## Sr2GaNbO6 (Fm-3m)
r2SCAN meta-GGA results
E_above_hull: 0.0 meV per atom
cohesive energy per atom: 5.96 eV per atom
D_calc: 5.86 g cm⁻³

## Rb4Np3PuSe8 (R-3m)
r²SCAN+rVV10 results
E_above_hull: 0.0 meV per atom
cohesive energy per atom: 4.52 eV per atom
D_calc: 6.27 g cm⁻³
spin-orbit-corrected formation energy per atom: -1.763 eV per atom